{"formula": "Y2AlSi3", "sg": "P6/mmm, No. 191", "xc": "r²SCAN with the coupling to phonons", "γ (r2SCAN) [mJ/(mol K²)]": 11.73}
{"formula": "Be2(BH4)F3", "sg": "P21, No. 4", "case": "orbitals: B Be F H", "xc": "r²SCAN+rVV10", "theoretical offset of the lowest direct gap above the band gap E_g in a free-standing single layer [eV]": 0.02, "depth of the highest occupied state below the vacuum level in an isolated layer [eV]": 8.67, "vacuum level difference across the freestanding monolayer [eV]": 0.00, "theoretical ΔE_g (free-standing 1L − bulk) [eV]": 0.02, "total magnetic moment per area of an isolated single layer [μB per nm²]": 0}
{"formula": "Pt3GaTe2", "sg": "P63/mmc, No. 194", "xc": "r2SCAN meta-GGA", "total magnetic moment per atom [μB per atom]": 0.0}
{"formula": "fluorite-type AuAl2", "case": "wavelength: 633, thickness: 10", "xc": "DFT (PBEsol)", "smallest principal value of ħω_p [eV]": 7.63, "median-to-maximum ratio of the plasma frequencies along the three principal axes": 1, "width of the transparency window above the lowest plasmon [eV]": 0.00, "reflectance at 633 nm [%]": 38, "−ε_1/ε_2 at 633 nm": 0.39, "L* colour parameter": 60}